Calculated properties

When In2Sb(PF6)2Cl3 (P1) (gap: G0W0) is calculated with the Bethe-Salpeter equation (on r²SCAN's bands, from G0W0's gap), the calculated photon energy of the first bright exciton (counted from G0W0's gap) is 5.60 eV.